Calculated properties

Cs3Mo2O6F3 (P63/mmc) by r²SCAN => √⟨u_c²⟩ of F at 298 K 0.134 Å, root-mean-square displacement of fluorine perpendicular to the c axis at 298 K 0.135 Å
In2GaI8 (C2/m, #12) by r²SCAN+rVV10 => electron effective mass 2.90 m_e
Cm(OH)2Br (P2_1/m, #11) by r²SCAN => total moment μ_tot 0.00 μB per formula unit
FeNi2Zn (I4/mmm, #139) by r²SCAN => shortest Fe–Ni distance 2.49 Å, shortest Ni–Zn distance 2.49 Å
Mg4S2SeTe (Cm) by HISS => theoretical bandgap 3.26 eV
Na3Sc2InSe6 (C2/m, #12) by r²SCAN => electron m* at 2° relative to the a axis 0.49 m_e, electron effective mass m_e* along the b direction 0.50 m_e, electron effective mass at 2° from the normal to the ab plane 6.5 m_e
Ga5As3S3 (Pmm2), interstitial H by r²SCAN with HSE06 band edges => (+/−) charge transition level above the VBM 1.47 eV, (+/−) charge transition level below the CBM 0.24 eV
CaB2S4 (P2_1/c, #14) by HSE => theoretical bandgap 3.88 eV
SrPb2(BO3)2 (P-3, #147) by r²SCAN+rVV10 shifted to the HSE06 gap => n_⊥c (λ = 589 nm) 1.92, n_c(589 nm) 1.84
Ni3Si contact on Si(110), with Pt segregated at the interface by r²SCAN => specific interface energy γ_i 0.09 J/m²
GdBiO4 (C2/c), at 600 K by r²SCAN => frequency at 50% cumulative lattice thermal conductivity for 100 nm grains 68 cm^-1, frequency at 90% cumulative lattice thermal conductivity for 100 nm grains 341 cm^-1
Rh5ZnGa4 (P4/mmm, #123) by r²SCAN => shear modulus of elasticity 90.8 GPa, Young's modulus (Y) 238 GPa, Poisson ratio 0.31, ρ 10.6 g/cm^3, bulk modulus under hydrostatic loading 209 GPa, universal elastic anisotropy (A_U) 0.00
Ba2MgCu3Sn4 (P-4m2) by r²SCAN (remark: metallic, and in good metals electrons carry most of the heat) => Pugh's ratio B/G 1.81, longitudinal sound velocity 3.87 km/s, shear wave velocity 2.18 km/s, Debye-averaged speed of sound 2.43 km/s, T_Debye 248 K, minimum lattice thermal conductivity κ_min 0.54 W m-1 K-1
Ca2Ge3O8 (C2/m, #12) by r²SCAN => ε_∞ (r2SCAN) 3.41
TlSbBr6 (C2/c, #15) by r²SCAN+rVV10 => E_above_hull 8 meV atom⁻¹, atomization energy per atom 2.37 eV/atom, ρ 5.00 g/cm^3, spin-orbit-corrected formation energy per atom -0.587 eV/atom
ScHf4Fe5 (P4/mmm, #123) by r²SCAN => mean Sc Bader volume 10.5 Å^3, mean Hf Bader volume 13.5 Å^3, mean Fe Bader volume 17.4 Å^3